Calculated properties

* CuAl5 in P4/mmm, no. 123: EAM (force field) cell volume V (6 atoms) 88.57 Å³
* AlB3N4 in Imm2: PBE+D3(BJ) cell volume V 158.1 Å³, number of formula units Z 2
* Pb2Sn2SeSTe2 in Pm, no. 6: SOGGA11 cell volume V 228.7 Å³, number of formula units Z 1, volume per atom 28.59 Å³
* V3Pt4 in I4/mmm, no. 139: r2SCAN meta-GGA cell volume V (14 atoms) 204.8 Å³
* KNaFeF4 in Fmm2, no. 42: DFT (PBEsol) cell volume V 413.7 Å³, number of formula units Z 4
* strontium lanthanum gallate (SrLaGaO4) in I4mm, no. 107: DFT (PBEsol) cell volume V 184.3 Å³, number of atoms in the cell 14
* C10H16ClCuN4S2 in C2/c, no. 15: r2SCAN+rVV10 cell volume V 1432 Å³, number of atoms in the cell 136, volume per atom 10.53 Å³
* ZrTiI5Br in Cm, no. 8: r2SCAN+D3(BJ) cell volume V 582.5 Å³, number of atoms in the cell 16
* Co6BSiGe in P-6, no. 174: SevenNet-0 (machine-learned potential) (remark: doubtful: it relaxed to a cell whose proportions differ from the given one's by over 8%) cell volume V (9 atoms) 94.60 Å³
* BaAuF7 in P-1, no. 2: r2SCAN meta-GGA cell volume V (18 atoms) 263.3 Å³
* NbPt2Al5 in I4/mmm, no. 139: r2SCAN meta-GGA cell volume V (Z = 2) 244.9 Å³
* Tb3Co4Ge4 in Fmm2, no. 42: DFT (PBE) cell volume V 765.6 Å³, number of atoms in the cell 44